Compound; Symmetry; Method; PDOS(EF) of calcium 3d orbitals per eV per atom of Ca; PDOS(EF) of palladium 4d orbitals per eV per atom of Pd; PDOS(EF) of aluminum 3p orbitals per eV per atom of Al
CaPd₃Al; No. 8; DFT (r2SCAN); 0.17; 0.13; 0.38